Calculated properties

| Crystal | Space group | Functional | Magnetic moment [μB/atom] |
|---|---|---|---|
| BCrO7V | P2_1 | GGA-PBE | 0.00 |